Q: What does DFT-r2SCAN give for the Co-Ni-Rh compound Co2Ni8Rh in C2/m, monoclinic?
A: The elastic constant (C44) is 158 GPa, the elastic constant (C55) is 80.7 GPa, the elastic constant (C66) is 153 GPa, the elastic constant (C15) is -20.1 GPa, the elastic constant (C25) is -12.8 GPa and the elastic constant (C35) is 29.4 GPa.

Q: What does DFT-r2SCAN give for ordered Sr0.5Ca0.5O2 in C2, monoclinic?
A: The elastic constant (C46) is 1.4 GPa.

Task: estimate the DFT-r2SCAN result for Ca2Ga2Sn2O9 in Pbcn.
Answer: elastic constant (C44) 43.7 GPa, elastic constant (C55) 71.2 GPa and elastic constant (C66) 77.2 GPa

Q: What does DFT-r2SCAN give for Er2Ru3Ge5 in Ibam?
A: The elastic constant (C11) is 270 GPa, the elastic constant (C12) is 102 GPa, the elastic constant (C13) is 85.1 GPa, the elastic constant (C22) is 275 GPa, the elastic constant (C23) is 104 GPa and the elastic constant (C33) is 243 GPa.

Task: estimate the DFT-r2SCAN result for yttrium tin sulfide (Y2SnS) in R-3m, rhombohedral.
Answer: elastic constant (C11) 81.8 GPa, elastic constant (C12) 53.7 GPa, elastic constant (C13) 55.1 GPa, elastic constant (C33) 112 GPa, elastic constant (C44) 61.8 GPa and elastic constant (C14) 15.9 GPa

Q: What does r2SCAN+U give for NiTeO3 (nickel tellurite) in Pnma, orthorhombic?
A: The elastic constant (C11) is 206 GPa, the elastic constant (C12) is 66.4 GPa, the elastic constant (C13) is 74.3 GPa, the elastic constant (C22) is 171 GPa, the elastic constant (C23) is 84.6 GPa and the elastic constant (C33) is 203 GPa.

Q: What does DFT-r2SCAN give for zirconium chromium germanide (ZrCr6Ge6) in Amm2, orthorhombic?
A: The elastic constant (C44) is 87.5 GPa, the elastic constant (C55) is 87.6 GPa and the elastic constant (C66) is 89.2 GPa.

Q: What does DFT-r2SCAN give for Ni4TiZrHfAs4 in Pm, monoclinic?
A: The elastic constant (C11) is 217 GPa, the elastic constant (C12) is 102 GPa, the elastic constant (C13) is 101 GPa, the elastic constant (C22) is 232 GPa, the elastic constant (C23) is 111 GPa and the elastic constant (C33) is 263 GPa.

Task: estimate the DFT-r2SCAN result for titanium molybdenum boride (TiMoB3) in Cmcm, orthorhombic.
Answer: elastic constant (C11) 485 GPa, elastic constant (C12) 179 GPa, elastic constant (C13) 140 GPa, elastic constant (C22) 610 GPa, elastic constant (C23) 124 GPa and elastic constant (C33) 646 GPa

Task: estimate the DFT-r2SCAN result for lanthanum yttrium sulfide (LaY2S3) in Immm, orthorhombic.
Answer: elastic constant (C11) 153 GPa, elastic constant (C12) 27.5 GPa, elastic constant (C13) 101 GPa, elastic constant (C22) 223 GPa, elastic constant (C23) 29.6 GPa and elastic constant (C33) 154 GPa

Task: estimate the DFT-r2SCAN result for the Pt-Ag compound Pt4Ag5 in Cm, monoclinic.
Answer: elastic constant (C11) 233 GPa, elastic constant (C12) 108 GPa, elastic constant (C13) 122 GPa, elastic constant (C22) 267 GPa, elastic constant (C23) 128 GPa and elastic constant (C33) 217 GPa

Task: estimate the DFT-r2SCAN result for the Pt-In compound Pt13In9 in C2/m, monoclinic.
Answer: elastic constant (C46) 7.2 GPa

Q: What does DFT-r2SCAN give for Mg2Rh2In3 in C2/m?
A: The elastic constant (C11) is 91.0 GPa, the elastic constant (C12) is 75.2 GPa, the elastic constant (C13) is 55.2 GPa, the elastic constant (C22) is 124 GPa, the elastic constant (C23) is 78.1 GPa and the elastic constant (C33) is 142 GPa.

Q: What does DFT-r2SCAN give for LaRuGa5 in P4/mmm?
A: The elastic constant (C11) is 170 GPa, the elastic constant (C12) is 35.3 GPa, the elastic constant (C13) is 55.5 GPa, the elastic constant (C33) is 156 GPa, the elastic constant (C44) is 58.2 GPa and the elastic constant (C66) is 42.2 GPa.

Task: estimate the DFT-r2SCAN result for LaRhZn11 in C2/m.
Answer: elastic constant (C46) -0.8 GPa

Task: estimate the DFT-r2SCAN result for the Sr-Rh-Ag compound Sr4RhAg2 in C2/m, monoclinic.
Answer: elastic constant (C44) 17.5 GPa, elastic constant (C55) 11.8 GPa, elastic constant (C66) 15.5 GPa, elastic constant (C15) -4.9 GPa, elastic constant (C25) 2.5 GPa and elastic constant (C35) -2.2 GPa

Q: What does DFT-r2SCAN give for zinc zirconium niobium oxide (ZnZrNb2O8) in P2, monoclinic?
A: The elastic constant (C46) is -10.5 GPa.

Q: What does DFT-r2SCAN give for titanium vanadium carbide (TiVC2) in P63/mmc, hexagonal?
A: The elastic constant (C11) is 525 GPa, the elastic constant (C12) is 136 GPa, the elastic constant (C13) is 185 GPa, the elastic constant (C33) is 471 GPa and the elastic constant (C44) is 127 GPa.

Q: What does r2SCAN+rVV10 give for chalcopyrite cadmium tin arsenide in I-42d, tetragonal?
A: The elastic constant (C11) is 79.6 GPa, the elastic constant (C12) is 46.8 GPa, the elastic constant (C13) is 47.4 GPa, the elastic constant (C33) is 77.3 GPa, the elastic constant (C44) is 35.2 GPa and the elastic constant (C66) is 34.0 GPa.

Q: What does DFT-r2SCAN give for the Hf-Pd-Ga-Bi compound Hf2Pd2GaBi in I-42d, tetragonal?
A: The elastic constant (C11) is 182 GPa, the elastic constant (C12) is 102 GPa, the elastic constant (C13) is 99.0 GPa, the elastic constant (C33) is 182 GPa, the elastic constant (C44) is 65.9 GPa and the elastic constant (C66) is 66.2 GPa.

Q: What does DFT-r2SCAN give for La2Ni8P in Amm2?
A: The elastic constant (C11) is 234 GPa, the elastic constant (C12) is 80.4 GPa, the elastic constant (C13) is 117 GPa, the elastic constant (C22) is 202 GPa, the elastic constant (C23) is 122 GPa and the elastic constant (C33) is 206 GPa.

Q: What does DFT-r2SCAN give for Ti5VRu4 in P4/mmm?
A: The elastic constant (C11) is 375 GPa, the elastic constant (C12) is 93.3 GPa, the elastic constant (C13) is 111 GPa, the elastic constant (C33) is 369 GPa, the elastic constant (C44) is 88.8 GPa and the elastic constant (C66) is 86.4 GPa.

Task: estimate the r2SCAN+rVV10 result for gold bismuth antimonide (AuBiSb2) in C2/m, monoclinic.
Answer: elastic constant (C46) -13.3 GPa

Task: estimate the DFT-r2SCAN result for EuSi2O2N2 in P1, triclinic.
Answer: elastic constant (C24) 0.2 GPa, elastic constant (C25) -1.9 GPa, elastic constant (C26) 4.1 GPa, elastic constant (C34) 0.2 GPa, elastic constant (C35) -13.1 GPa and elastic constant (C36) 3.3 GPa

Q: What does DFT-r2SCAN give for manganese iron germanide (MnFeGe) in Pnma, orthorhombic?
A: The elastic constant (C44) is 88.2 GPa, the elastic constant (C55) is 41.0 GPa and the elastic constant (C66) is 85.9 GPa.

Q: What does DFT-r2SCAN give for the La-Ga-Al compound LaGa2Al in C2/m, monoclinic?
A: The elastic constant (C44) is 69.9 GPa, the elastic constant (C55) is 56.5 GPa, the elastic constant (C66) is 51.0 GPa, the elastic constant (C15) is 23.3 GPa, the elastic constant (C25) is -12.9 GPa and the elastic constant (C35) is 2.8 GPa.

Task: estimate the r2SCAN+rVV10 result for CsBiCl14 in P1.
Answer: elastic constant (C11) 12.5 GPa, elastic constant (C12) 6.1 GPa, elastic constant (C13) 6.9 GPa, elastic constant (C22) 17.6 GPa, elastic constant (C23) 6.1 GPa and elastic constant (C33) 10.2 GPa

Task: estimate the DFT-r2SCAN result for ordered Ta0.2Nb0.8C in Immm, orthorhombic.
Answer: elastic constant (C44) 184 GPa, elastic constant (C55) 278 GPa and elastic constant (C66) 184 GPa

Task: estimate the DFT-r2SCAN result for La5PtGe2 in Pbam.
Answer: elastic constant (C11) 72.5 GPa, elastic constant (C12) 29.5 GPa, elastic constant (C13) 49.4 GPa, elastic constant (C22) 85.3 GPa, elastic constant (C23) 41.0 GPa and elastic constant (C33) 106 GPa

Q: What does DFT-r2SCAN give for the Ba-Rh-Pt-Au compound Ba8RhPt2Au in P2/m, monoclinic?
A: The elastic constant (C44) is 10.5 GPa, the elastic constant (C55) is 14.4 GPa, the elastic constant (C66) is 9.9 GPa, the elastic constant (C15) is 0.5 GPa, the elastic constant (C25) is 0.6 GPa and the elastic constant (C35) is 0.6 GPa.

Q: What does DFT-r2SCAN give for the Ca-Rh-Ga-Sn compound Ca2Rh2Ga3Sn in Cm, monoclinic?
A: The elastic constant (C46) is 4.0 GPa.

Task: estimate the r2SCAN+rVV10 result for terbium manganese iodide (Tb7MnI12) in R-3, rhombohedral.
Answer: elastic constant (C11) 45.2 GPa, elastic constant (C12) 13.4 GPa, elastic constant (C13) 12.4 GPa, elastic constant (C33) 34.8 GPa, elastic constant (C44) 15.3 GPa and elastic constant (C14) 3.5 GPa